Simulation summary

With DFT (r2SCAN), we obtain for RbGaSe2 (C2/c) a magnetic moment per formula unit of 0.00 μB.
Calculations on Pt2Be (Cmcm) with DFT (PBEsol) yield a net magnetic moment of 0.00 μB per formula unit.
Calculations on ThOs2SiC (Cmcm) with DFT (r2SCAN) yield a total magnetic moment per formula unit of 0.00 μB.
With DFT (r2SCAN), we obtain for Li2BeC (P63/mmc) a net magnetic moment of 0.00 μB/formula unit.
Calculations on fluoroperovskite TlCaF3 with DFT (r2SCAN) yield a total spin moment per formula unit of 0.00 μB.
With r²SCAN+rVV10, we obtain for Zr2O4(CO2) (P-1) a magnetic moment per formula unit of 0.00 μB.
Calculations on SrFe2SiO5 (P63) with r²SCAN+U yield a net magnetic moment of 0.00 μB/formula unit.
With DFT (r2SCAN), we obtain for Zn2BeO3 (P21/c) a net magnetic moment of 0.00 μB per formula unit.
With r²SCAN+rVV10, we obtain for Be3P4 (C2221) a magnetic moment per formula unit of 0.00 μB.
With DFT (r2SCAN), we obtain for W2CoNi (I4/mmm) (remark: another spin order may be lower) a total magnetic moment per formula unit of 1.07 μB.
With DFT (PBEsol), we obtain for Pb2CoHgO4 (P4/mmm) (remark: another spin order may be lower) a net magnetic moment per f.u. of 1.73 μ_B.
Calculations on Cs2S2 (P-62m) with r²SCAN+rVV10 yield a net magnetic moment of 0.00 μB per formula unit.
With r²SCAN+rVV10, we obtain for PbFeBr4 (C2/m) a total magnetic moment of 0.00 μB/formula unit.
Calculations on FeNi7 (Fm-3m) with WC yield a net magnetic moment of 7.09 μB/formula unit.
Calculations on KTlMnCl4 (P21/m) with r²SCAN+U+rVV10 yield a net magnetic moment of 0.00 μB per formula unit.
Calculations on ZrGe2O6 (P-31m) with DFT (r2SCAN) yield a total spin moment of 0.00 μB/formula unit.